First-principles data

MACE-MPA-0 (machine-learned potential) gives ZrTi3N4 (space group C2/m) a conventional cell volume of 164.6 Å³ and a number of formula units Z of 2.